Formula	Space group	Functional	Remark	E_mix (ref. LaScGeO5 and YScGeO5, both C2/c) [meV atom⁻¹]
LaYSc2Ge2O10	C2	B3PW91	doubtful: it includes the strain energy of another functional's geometry	0.444